DFT results

Task: estimate the r2SCAN result for TaPtAl (110) in F-43m (TaPtAl-terminated, with TaPtAl beneath).
Answer: vertical relaxation of surface tantalum (negative towards the centre of the slab) -0.02 angstrom, vertical relaxation of surface platinum (negative towards the centre of the slab) -0.14 angstrom and vertical relaxation of surface aluminum (negative towards the centre of the slab) -0.08 angstrom

Task: estimate the r2SCAN result for the (010) surface of MAB phase Mn2AlB2 in Cmmm (ending in half a plane of Al over Mn).
Answer: vertical relaxation of surface aluminum (negative towards the centre of the slab) -0.01 angstrom

Q: What does r²SCAN+rVV10 give for Ga<sub>4</sub>GeSb<sub>2</sub>Te (101) in I-42m (terminated by a half-occupied layer of Te, with Ga beneath)?
A: The vertical relaxation of surface tellurium (negative towards the centre of the slab) is -0.01 angstrom.

Q: What does r2SCAN give for the (101) surface of BaAgSF in P4/nmm (ending in Ba over AgF)?
A: The vertical relaxation of surface barium (negative towards the centre of the slab) is -0.17 angstrom.

Q: What does r²SCAN+rVV10 give for Ba<sub>2</sub>Ni<sub>2</sub>Ge (0001) in R-3m (Ba-terminated, with Ni beneath)?
A: The vertical relaxation of surface barium (negative towards the centre of the slab) is -0.04 angstrom.

Task: estimate the r2SCAN result for the (001) surface of B2AsP in I-42d (ending in half a plane of B over AsP).
Answer: vertical relaxation of surface boron (negative towards the centre of the slab) -0.57 angstrom

Q: What does r2SCAN give for KLiYF<sub>5</sub> (010) in P2<sub>1</sub>/c (Li-terminated, with F, F, K, F, F and F beneath)?
A: The vertical relaxation of surface lithium (negative towards the centre of the slab) is -0.64 angstrom.

Q: What does r2SCAN give for the (031) surface of La4Zr3O12 in P-1 (ending in La4Zr3O12 over La4Zr3O12)?
A: The vertical relaxation of surface lanthanum (negative towards the centre of the slab) is -0.05 angstrom.